DFT results

Ag1 In1 Se5 Zn3 (space group P1, triclinic), in the AgZn3InS5 lattice; DFT (PBEsol) (remark: without LO-TO splitting); highest optical phonon frequency at Γ 295 cm⁻¹
Al3 Ba1 Pd2 (space group Cmcm, orthorhombic); DFT (r2SCAN); formation energy from the elements -0.74 eV per atom
Cd3 Mg1 Se1 Te3 (space group P3m1, trigonal); PBEsol+D3(BJ); mean atomic volume 31.1 Å^3/atom
Pd1 Si1 (space group P4/nmm, tetragonal); HSEsol+SOC; theoretical electronic band gap 0.00 eV; vs expt.: Pd1 Si1 (B31, Pnma): band gap = 0 eV (a metal, no gap)
Mn1 O3 Y1 (space group P21/m, monoclinic); r2SCAN+U shifted to the HSE06 gap; refractive index (589 nm, 14° from c) 1.93; n (λ = 589 nm, E at 28° to a) 2.14; n_b(589 nm) 2.30; vs expt.: Mn1 O3 Y1 (hexagonal, P63cm): refractive index = 4 (far infrared, 15 to 50 cm-1, far-infrared transmission)
Au1 Bi1 Sn2 (space group R-3m, rhombohedral); WC; N(E) within ~0.2 eV of E_F 0.488 states/eV per atom; mean magnitude of the group velocity on the Fermi surface 8.889 10⁵ m/s
Hf1 Sc1 Sn4 (space group Amm2, orthorhombic); DFT (r2SCAN); density of electronic states at ε_F 0.33 per eV per atom
Ba1 Ca2 Zn1 (space group P4mm, tetragonal); DFT (r2SCAN); EFG tensor eigenvalue V_zz for Ba -6.39 ×10²¹ V/m²; EFG asymmetry parameter η at the Ba site 0.00; magnitude of the Ba quadrupole coupling constant 36.5 MHz; position of the highest-frequency peak in the barium NQR spectrum 18.2 MHz
Cl6 Cr1 Rb1 Zn1 (space group P312, trigonal); r2SCAN+U+rVV10; electron eff. mass (ab plane) 14 m_0; electron mass parallel to the c-axis 14 m_0
C22H24O6S2 (space group P-1, triclinic); r2SCAN+rVV10; shear modulus of elasticity 5.5 GPa; E 14.5 GPa; Poisson's ratio ν 0.33; ρ 1.54 g/cm3; modulus of hydrostatic compression 13.8 GPa; A^U 1.4
F1 Ir1 O2 (space group Cc, monoclinic); DFT (r2SCAN); shear modulus of elasticity 62.3 GPa; E 148 GPa; Poisson's ratio ν 0.19; ρ 8.79 g/cm3; modulus of hydrostatic compression 74.4 GPa; A^U 5.0
Ca1 Li1 Pt2 Si2 (space group P-3m1, trigonal); DFT (r2SCAN); theoretical E_g^SOC 0.00 eV
Cl5 Cs3 Mn1 (space group I4/mcm, tetragonal); hybrid DFT (HSE06); theoretical electronic band gap 5.80 eV
Cr4 Cu2 Mg1 S8 (space group R-3m, rhombohedral), for T = 300 K; DFT (r2SCAN); frequency ω at which the normalized cumulative κ_L of 100 nm grains reaches 50% 87 cm⁻¹; frequency ω at which the normalized cumulative κ_L of 100 nm grains reaches 90% 210 cm⁻¹
a-(In2O3)0.434(HfO2)0.279(Al2O3)0.116(SnO2)0.171; DFT (r2SCAN) (remark: a learned potential made the glass); static relative permittivity 15.684
B6O(10-11) [R-3m]/TiO2(101) [P42/mnm] junction, lattice match 2; r2SCAN+rVV10 with HSE06 band edges; E_v(B6O) - E_v(TiO2) 1.47 eV; E_c(B6O) - E_c(TiO2) 0.901 eV